Computed values

| formula | space group | system | method | result |
|---|---|---|---|---|
| Dy₃Cu₄Si₄ | Immm | - | r2SCAN | plasma frequency ω_p 3.18 eV; root mean square (RMS) electron velocity on the Fermi surface 5.74 ×10⁵ m/s; product of resistivity and mean free path 29.8 ×10⁻¹⁶ Ω m²; minimum unscreened plasma frequency 2.47 eV; maximum Drude plasma frequency 3.91 eV; electrical resistivity times electron mean free path (ρ·λ) for transport along the best axis 21.7 ×10⁻¹⁶ Ω m² |
| Pd₅Se (010) | C2/m | 6.5 Å film | LDA | near-Fermi-level density of states (DOS, window half-width ≈ 0.2 eV) 0.933 states/eV per atom |
| Re₆GaAs₁₃ | R3m | - | r2SCAN | mass per unit volume 10.67 g/cc; decomposition energy (negative if stable) -8 meV atom⁻¹; cohesive energy 4.42 eV atom⁻¹ |
| WC-type ZrS | P-6m2 | -2% biaxial strain in the (10-10) plane | PBEsol | lowest zone-centre optic mode frequency (negative when imaginary) 338.4 cm-1 |
| I4/mcm CoSn2(101) on C2/m CuAl(11-2) | - | - | r²SCAN+rVV10 | work of separation (WoS) 2.05 J/m^2; minimum distance across the interface d_min 2.51 Å; contact potential difference 0.0720 eV |
| Li₂BaSiO₄ | P6₃cm | - | r2SCAN | energy to release solid SiO₂ 2.08 eV per formula unit of SiO₂ |
| Cs₂SnClBr₅ | I4mm | - | PET-OMat-S (machine-learned potential) | volume per atom 39.1 Å³/atom |
| LaPTe | Pnma | - | r²SCAN+rVV10 | pressure derivative of the band gap -23.3 meV/GPa; theoretical band gap volume deformation potential 1.27 eV; theoretical direct-gap volume deformation potential a_V -0.15 eV; bulk modulus −V(∂P/∂V) 54.3 GPa |
| EuCuSeF | P4/nmm | - | HSE06 | theoretical band gap 2.03 eV |
| double perovskite Sr₂YTaO₆ | - | V_Y | r²SCAN with HSE06 band edges | (2-/3-) CTL below the CBM 3.97 eV |
| ScPd2In7 | I4/mmm | (100) surface, 9.0 Å film | BEEF-vdW | workfunction 4.45 eV |
| Al4P3Sb | P3m1 | - | r2SCAN | lowest zone-centre optic mode frequency (negative when imaginary) 57.19 cm-1 |
| V₂WRu₉ | R3m | - | r2SCAN | wavelength of the dip in R(λ) 580 nm; reflectivity at the dip 67 % |
| changchengite (BiIrS) | - | - | DD-r²SCANH with spin-orbit coupling | theoretical band gap 1.02 eV |
| MgZrRuRh | P-43m | - | r²SCAN+rVV10 | near-Fermi-level density of states (DOS, window half-width ≈ 0.4 eV) 0.455 states/eV per atom |
| ScAgO₂ | P6₃/mmc | on the lattice of LuAgO2 | r2SCAN | bulk modulus B 80 GPa |